Computed values

Ba2MgIn (Cmcm) by r2SCAN -> DOS at the Fermi level 0.62 per eV per atom
tetragonal AlAuCu2 (I4/mmm) by r2SCAN -> DOS at the Fermi level 0.27 per eV per atom
Hf5TaCo6 (Immm) by r2SCAN -> DOS at the Fermi level 0.51 per eV per atom
monoclinic Sn4Al2Y3 (C2/m) by r2SCAN -> DOS at the Fermi level 0.36 per eV per atom
monoclinic AuPtCa2 (P2_1/m) by r2SCAN -> DOS at the Fermi level 0.34 per eV per atom
Ba2IrAgC (P4/mmm) by r2SCAN -> DOS at the Fermi level 0.49 per eV per atom
hexagonal ZnBaGe (P6_3/mmc) by r2SCAN -> DOS at the Fermi level 0.20 per eV per atom
monoclinic In5Pt2Mg4 (P2/m) by r2SCAN -> DOS at the Fermi level 0.33 per eV per atom
tetragonal Al3AuCe (I4mm) by r2SCAN -> DOS at the Fermi level 0.28 per eV per atom
MnAlCr2Se6 (R3) by r2SCAN -> DOS at the Fermi level 0.33 per eV per atom
rhombohedral Pd2Co3AgSe8 (R3m) by r2SCAN -> DOS at the Fermi level 0.46 per eV per atom
rhombohedral Pt2PdMg4 (R-3m) by r2SCAN -> DOS at the Fermi level 0.30 per eV per atom
monoclinic GaSc5 (Cm) by r2SCAN -> DOS at the Fermi level 0.58 per eV per atom
hexagonal AlFe3Ti2 (P6_3/mmc) by r2SCAN -> DOS at the Fermi level 0.44 per eV per atom
monoclinic Ru2Ba2Ge2C (C2/m) by r2SCAN -> DOS at the Fermi level 0.32 per eV per atom
Sr6Au3P (P21/c) by r2SCAN -> DOS at the Fermi level 0.55 per eV per atom